First-principles data

Task: estimate the r2SCAN result for ScNb$_2$C$_2$ (space group C2/c, No. 15).
Answer: ε$_1$ at 633 nm 0.18 and imaginary part of the dielectric constant at a wavelength of 633 nm 16

Task: estimate the r2SCAN result for IrPdSb$_4$ (space group P2$_1$/c, No. 14).
Answer: free-carrier plasma frequency 3.01 eV, v$_F$,rms 3.93 ×10⁵ m/s, product of electrical resistivity ρ and carrier mean free path λ 23.9 ×10⁻¹⁶ Ω m², lowest Drude plasma frequency 2.71 eV, maximum plasma frequency 3.31 eV and figure of merit ρλ along the optimal transport axis 21.6 ×10⁻¹⁶ Ω m²

Q: What does PBEsol+DMFT give for Au$_3$VSe$_4$ (space group P$\bar{4}$3m, No. 215) ((110) in-plane biaxial strain of +0.75%)?
A: The max. long-lived d moment (PM state) is 0.127 μB and the max. instantaneous d moment is 1.794 μB.

Task: estimate the r2SCAN+rVV10 with HSE06 band edges result for ε-GaSe(0001) grown on orthorhombic SiS$_2$(100).
Answer: valence band offset ΔE$_v$ (positive if lower in SiS$_2$) 1.57 eV and conduction band offset ΔE$_c$ (positive if lower in SiS$_2$) -0.52 eV

Task: estimate the r2SCAN result for Sc$_3$IrAl$_3$Si$_2$ (space group P$\bar{6}$2m, No. 189).
Answer: bulk modulus B 120 GPa

Q: What does r2SCAN+rVV10 give for PaHI$_6$ (space group C2/m, No. 12)?
A: The average Bader charge of Pa is 2.13 e, the average Bader charge of H is 0.11 e and the average Bader charge of I is -0.37 e.

Task: estimate the r2SCAN result for CaAu$_4$Ge$_2$ (space group Cmmm, No. 65).
Answer: crystal density 11.70 g/cm³, energy above the convex hull of competing phases 41 meV per atom, E$_{coh}$ 3.70 eV per atom and electronic density of states at the Fermi level N(E$_F$) 0.35 per eV per atom

Q: What does r2SCAN give for W$_6$Mo (space group R$\bar{3}$, No. 148)?
A: The DOS at the Fermi level (SOC included) is 0.38 per eV per atom.

Q: What does r2SCAN give for YPdZn(001) surface (space group Pnma, No. 62) (top layer Zn, then Pd)?
A: The Δz of surface Zn (positive away from the slab center) is -0.11 angstrom.

Task: estimate the r2SCAN result for Mg$_5$Al$_2$ (space group C2/m, No. 12).
Answer: interband part of Im ε(ω) at a photon energy of 3 eV 4.2 and interband part of Im ε(ω) at a photon energy of 5 eV 0.86

Q: What does PET-MAD-S 1.6 (machine-learned potential) give for Ba$_4$SeTe$_3$ (space group Pmmm, No. 47)?
A: The lowest zone-center optical phonon frequency (negative if imaginary) is 43.79 cm⁻¹.

Task: estimate the r2SCAN result for Ba$_2$In$_3$Al$_5$ (space group P$\bar{4}$m2, No. 115).
Answer: interband part of Im ε(ω) at a photon energy of 0.5 eV 30, interband part of Im ε(ω) at a photon energy of 0.75 eV 31, interband part of Im ε(ω) at a photon energy of 1 eV 22, interband part of Im ε(ω) at a photon energy of 1.25 eV 20, interband part of Im ε(ω) at a photon energy of 1.5 eV 27 and interband part of Im ε(ω) at a photon energy of 2 eV 31